* amorphous Si60H19N11C10 at 2.290 g/cm³: r²SCAN+rVV10 (remark: a learned potential made the glass; the alloy has partly unmixed) vibrational entropy at 300 K 1.74 k_B per atom, zero-point energy 115 meV/atom
* Mo5B2As (I4/mcm): DFT (r2SCAN) energy above hull 53 meV/atom, cohesive energy 5.72 eV/atom, states at Fermi level 0.63 per eV per atom, unenhanced Sommerfeld coefficient 12.00 mJ/(mol K²), density 9.33 g/cm³
* Ba2AuGa3 (Fmmm): DFT (r2SCAN) energy above hull 47 meV/atom, cohesive energy 3.28 eV/atom, states at Fermi level 0.57 per eV per atom, unenhanced Sommerfeld coefficient 8.10 mJ/(mol K²), density 6.57 g/cm³, formation energy with spin-orbit coupling -0.617 eV/atom
* TiNiPtGa (F-43m): DFT (r2SCAN) energy above hull 51 meV/atom, cohesive energy 5.16 eV/atom, states at Fermi level 0.78 per eV per atom, unenhanced Sommerfeld coefficient 7.32 mJ/(mol K²), density 11.07 g/cm³, formation energy with spin-orbit coupling -0.687 eV/atom